Computed values

Crystal	Space group	Method	Remark	Result
Hg5Se4Te	Immm	PET-OMat-S (machine-learned potential)	-	conventional cell volume 508.9 Å³; number of atoms in the cell 20
I2 P1 Rb5	#123	PBE+D3(BJ)	-	conventional cell volume 443.1 Å³; number of atoms in the cell 8
HgHf(PO4)2	C2/m	HSE06	-	conventional cell volume 375.8 Å³; number of formula units Z 2
Hf4 Mo1	#87	r2SCAN	-	conventional cell volume (Z = 2) 208.4 Å³
V2W3C5	Amm2	PBEsol	-	conventional cell volume (20 atoms) 196.0 Å³
CaAg2SiS4	I-42m	vdW-DF-C09	doubtful: it relaxed to a cell whose proportions differ from the given one's by over 8%	conventional cell volume 356.3 Å³; number of atoms in the cell 16
Rb1 S4 Sb1 Si1	#11	r²SCAN+rVV10	-	conventional cell volume 371.3 Å³; number of atoms in the cell 14
YAu2Cd	Fm-3m	r2SCAN	-	conventional cell volume 332.5 Å³; number of atoms in the cell 16